[r²SCAN+rVV10] GaAl₃Sb₄ (gallium aluminum antimonide) (P-43m): unit cell volume = 232.2 Å³, number of atoms in the cell = 8
[r²SCAN] intermetallic Ti₂In (Cmcm): unit cell volume = 220.7 Å³, number of atoms in the cell = 12, volume per atom = 18.39 Å³
[r²SCAN] TmAl₃C₃ (thulium aluminum carbide) (P6₃/mmc): unit cell volume = 170.9 Å³, number of atoms in the cell = 14
[HSE] Al2Te3 (I41md): cell volume (Z = 4) = 716.4 Å³, volume per atom = 35.82 Å³
[r²SCAN] Pt3Ag2Cu2 (C2/m): volume of the conventional unit cell (14 atoms) = 206.9 Å³
[r²SCAN] Ca₄Ag₅Si₃ (calcium silver silicide) (Cm): unit cell volume (Z = 2) = 508.8 Å³, volume per atom = 21.20 Å³
[LDA] Y₆GaC₂Pb (P4/mmm): unit-cell volume (10 atoms) = 218.9 Å³
[r²SCAN] Rb₂ScInF₆ (rubidium scandium indium fluoride) (Fm-3m): volume of the unit cell (40 atoms) = 772.0 Å³, volume per atom = 19.30 Å³
[r²SCAN+rVV10] PbTiO₄ (lead titanium oxide) (P2₁/c): cell volume V (Z = 2) = 143.8 Å³, volume per atom = 11.98 Å³
[r²SCAN+rVV10] K₂BrCl (R-3m): cell volume (hexagonal axes, 12 atoms) = 390.8 Å³
[r²SCAN+D3(BJ)] B₂NP (Pmma): unit-cell volume = 98.21 Å³, number of formula units Z = 2
[revPBE] Pb₂FeH₆ (lead iron hydride) (Fm-3m): unit cell volume = 418.7 Å³, number of atoms in the cell = 36
[r²SCAN+rVV10] KSiAs (P6₃mc): unit-cell volume (Z = 2) = 154.2 Å³
[MACE-MPA-0 (machine-learned potential)] Ba₅Hf₄O₁₃ (barium hafnium oxide) (I4/mmm): unit cell volume (Z = 2) = 686.5 Å³
[r²SCAN] LaNiIrAs₂ (lanthanum nickel iridium arsenide) (P4/nmm): unit cell volume (10 atoms) = 181.4 Å³, volume per atom = 18.14 Å³
[PET-MAD-S 1.6 (machine-learned potential)] Bi₂ScS₄I (C2/m): cell volume V = 426.3 Å³, number of formula units Z = 2